* HfPdAu6 in C2/m: r2SCAN Vzz(Hf) 6.80 ×10²¹ V/m², quadrupole asymmetry parameter for hafnium 0.46, abs(CQ) for Hf 554 MHz, highest Hf NQR frequency 116 MHz, Vzz(Pd) -1.74 ×10²¹ V/m²
* CaCuF5 in No. 15: r2SCAN Vzz(Ca) 1.83 ×10²¹ V/m², quadrupole asymmetry parameter for calcium 0.90, abs(CQ) for Ca 1.81 MHz, highest Ca NQR frequency 0.353 MHz, Vzz(Cu) 6.96 ×10²¹ V/m², quadrupole asymmetry parameter for copper 0.90
* Sr2Au6Ge3 in No. 189: r2SCAN Vzz(Sr) 1.47 ×10²¹ V/m², quadrupole asymmetry parameter for strontium 0.00, abs(CQ) for Sr 10.9 MHz, highest Sr NQR frequency 1.81 MHz, Vzz(Ge) 1.53 ×10²¹ V/m²
* NaGd(SO4)2 in No. 11: r2SCAN Vzz(Na) -1.07 ×10²¹ V/m², quadrupole asymmetry parameter for sodium 0.87, abs(CQ) for Na 2.69 MHz, highest Na NQR frequency 1.50 MHz, Vzz(Gd) 10.2 ×10²¹ V/m², quadrupole asymmetry parameter for gadolinium 0.59
* YIn2GeTe4 in No. 10: r2SCAN+rVV10 Vzz(Y) -0.69 ×10²¹ V/m², quadrupole asymmetry parameter for yttrium 0.22, Vzz(Ge) 2.78 ×10²¹ V/m², quadrupole asymmetry parameter for germanium 0.47, abs(CQ) for Ge 13.2 MHz, highest Ge NQR frequency 2.15 MHz
* NaTiSbO5 in No. 15: r2SCAN Vzz(Na) 1.49 ×10²¹ V/m², quadrupole asymmetry parameter for sodium 0.28, abs(CQ) for Na 3.75 MHz, highest Na NQR frequency 1.90 MHz, Vzz(Ti) -3.23 ×10²¹ V/m², quadrupole asymmetry parameter for titanium 0.95
* CsCeO(AsO4) in No. 15: r2SCAN Vzz(As) 1.47 ×10²¹ V/m², quadrupole asymmetry parameter for arsenic 0.60, abs(CQ) for As 11.1 MHz, highest As NQR frequency 5.86 MHz
* Y2TiIr4P3 in No. 115: r2SCAN Vzz(Y) -2.48 ×10²¹ V/m², quadrupole asymmetry parameter for yttrium 0.37, Vzz(Ti) -0.57 ×10²¹ V/m², quadrupole asymmetry parameter for titanium 0.00, abs(CQ) for Ti 3.43 MHz, highest Ti NQR frequency 0.734 MHz